LaSr3As2Te (space group C2) / r2SCAN meta-GGA / unit-cell volume: 884.8 Å³ / number of atoms in the cell: 28 / volume per atom: 31.60 Å³
Y4AsSe3 (space group I4/mmm) / r2SCAN meta-GGA / volume of the conventional unit cell: 385.3 Å³ / number of formula units Z: 2 / volume per atom: 24.08 Å³
GaInNSb (space group R3m) / DFT (PBEsol) / unit cell volume (hexagonal axes): 257.3 Å³ / number of atoms in the cell: 12 / volume per atom: 21.44 Å³
FeSi (space group Pm-3m) / r2SCAN meta-GGA / unit cell volume (2 atoms): 20.32 Å³